{"formula": "C7H7NO4", "sg": "Pna2_1, #33", "xc": "r2SCAN+rVV10", "energy above hull (E_hull) [meV/atom]": 433, "atomisation energy per atom [eV/atom]": 4.80, "ρ [g/cc]": 1.61}
{"formula": "Hg-1201 (Ba2CuHgO4)", "sg": "P4/mmm, #123", "xc": "r2SCAN meta-GGA", "energy above hull (E_hull) [meV/atom]": 0.0, "atomisation energy per atom [eV/atom]": 4.30, "ρ [g/cc]": 6.87, "formation energy with SOC [eV/atom]": -1.835}